Q: What does PBE+D3(BJ) give for rock-salt CaO (Fm-3m)?
A: The unit cell volume is 109.4 Å³ and the number of formula units Z is 4.